DFT results

tetragonal Ta5Se2 (space group I4/mmm) / rev-vdW-DF2 / theoretical electronic band gap of an unsupported layer 0.00 eV